Computed values

compound, symmetry, theory, net magnetic moment [μB per formula unit]
BaSiP2, C2/c, HSE06 hybrid DFT, 0.00